Calculations on Y4Ag3Ga in R-3m with r2SCAN yield a hull distance of 17 meV atom⁻¹, an energy of cohesion of 3.91 eV per atom, a DOS at the Fermi level of 0.69 per eV per atom, a Sommerfeld parameter γ from the bare DOS at EF of 12.96 mJ/(mol K²) and a mass per unit volume of 6.58 g/cc.
In the lab, WB (tetragonal, I41/amd) shows a standard entropy of 33.1 J/(mol K) (298 K). Calculations on beta-WB in Cmcm with r2SCAN yield a phonon contribution to the entropy (T = 50 K) of 2.4 J/(mol K), a phonon contribution to the entropy (T = 100 K) of 10.8 J/(mol K), a phonon contribution to the entropy (T = 200 K) of 27.0 J/(mol K), a phonon contribution to the entropy (T = 298 K) of 40.4 J/(mol K), a phonon contribution to the entropy (T = 600 K) of 70.0 J/(mol K) and a phonon contribution to the entropy (T = 1000 K) of 94.2 J/(mol K).
With r2SCAN, we obtain for CaAu4Zn2Sn in R-3m, #166 a hull distance of 93 meV atom⁻¹, an energy of cohesion of 3.10 eV per atom, a DOS at the Fermi level of 0.39 per eV per atom, a Sommerfeld parameter γ from the bare DOS at EF of 7.28 mJ/(mol K²), a mass per unit volume of 11.01 g/cc and a formation energy with SOC of -0.349 eV per atom.
Experimentally, NbB (Cmcm) has a Sommerfeld coefficient of 1.55 mJ/(mol K²). Calculations on CrB-type NbB with PBEsol+DMFT yield a Sommerfeld constant of 1.300 mJ/(mol K²).
With r2SCAN, we obtain for Cr4Mn2Zn3C3 in C2/c, #15 a hull distance of 50 meV atom⁻¹, an energy of cohesion of 3.99 eV per atom, a DOS at the Fermi level of 0.45 per eV per atom, a Sommerfeld parameter γ from the bare DOS at EF of 12.8 mJ/(mol K²) and a mass per unit volume of 6.50 g/cc.
Calculations on Na2LaPaS4 in P2/m, #10 with r2SCAN yield a hull distance of 49 meV atom⁻¹, an energy of cohesion of 4.93 eV per atom, a DOS at the Fermi level of 0.26 per eV per atom, a Sommerfeld parameter γ from the bare DOS at EF of 4.96 mJ/(mol K²), a mass per unit volume of 4.62 g/cc and a formation energy with SOC of -1.889 eV per atom.
Calculations on TaGaAl in Cmcm, #63 with r2SCAN yield a hull distance of 66 meV atom⁻¹, an energy of cohesion of 5.07 eV per atom, a DOS at the Fermi level of 0.28 per eV per atom, a Sommerfeld parameter γ from the bare DOS at EF of 2.01 mJ/(mol K²), a mass per unit volume of 9.58 g/cc and a formation energy with SOC of -0.276 eV per atom.
With harmonic phonons (r2SCAN+U, with PBEsol+U's Born charges), we obtain for CuNiMnO4 in P4122 a r2SCAN+U top-to-bottom frequency ratio of the first phonon gap (1 if gapless) of 1, a zero-point energy (r2SCAN+U) of 69.2 meV atom⁻¹, a lattice vibrational entropy at 298 K from r²SCAN+U harmonic phonons of 121.8 J/(mol K) and a vibrational heat capacity Cv at 298 K from r2SCAN+U harmonic phonons of 131.6 J/(mol K).
Calculations on Zr4Pt in I4/m, #87 with r2SCAN yield a hull distance of 65 meV atom⁻¹, an energy of cohesion of 6.13 eV per atom, a DOS at the Fermi level of 0.86 per eV per atom, a Sommerfeld parameter γ from the bare DOS at EF of 10.15 mJ/(mol K²), a mass per unit volume of 8.83 g/cc and a formation energy with SOC of -0.434 eV per atom.
With r2SCAN, we obtain for Pd3Au4Zn4 in Immm, #71 a hull distance of 26 meV atom⁻¹, an energy of cohesion of 3.25 eV per atom, a DOS at the Fermi level of 0.27 per eV per atom, a Sommerfeld parameter γ from the bare DOS at EF of 6.9 mJ/(mol K²), a mass per unit volume of 13.52 g/cc and a formation energy with SOC of -0.358 eV per atom.
With r2SCAN, we obtain for YRh2In in P4/mmm, #123 a hull distance of 0.0 meV atom⁻¹, an energy of cohesion of 5.17 eV per atom, a DOS at the Fermi level of 0.15 per eV per atom, a Sommerfeld parameter γ from the bare DOS at EF of 1.40 mJ/(mol K²) and a mass per unit volume of 9.52 g/cc.
Calculations on LiRuNiGa in F-43m, #216 with PBEsol+DMFT yield a Sommerfeld constant of 8.812 mJ/(mol K²).